Computed values

SrGeN (P4/nmm, #129) by r2SCAN → unscreened intraband plasma energy 5.09 eV, smallest eigenvalue of the unscreened plasma frequency tensor 1.84 eV, lowest plasmon excitation energy 2.77 eV, optical transparency window width ΔE above the plasmon 0.00 eV, solar absorptivity of the opaque material 42 %